{"formula": "monoclinic SrP3 (strontium phosphide)", "sg": "C2/m", "case": "holes", "xc": "HSE06 + spin-orbit coupling", "max. power factor/τ (T = 300 K) [×10¹⁰ W/(m K² s)]": 6.6, "max. power factor/τ (T = 600 K) [×10¹⁰ W/(m K² s)]": 18, "max. power factor/τ (T = 900 K) [×10¹⁰ W/(m K² s)]": 28}